## Ag1 Cd2 Ge2 Li3 Se6 Te2 (P1)
PET-OMat-S (machine-learned potential) results
bulk modulus: 32 GPa